First-principles data

HISS run on CaB₂C₂ (No. 58) finished: unit cell volume = 108.4 Å³, number of atoms in the cell = 10
DFT (r2SCAN) run on Zn₂InPN₄ (No. 31) finished: volume of the unit cell = 184.2 Å³, number of formula units Z = 2, volume per atom = 11.51 Å³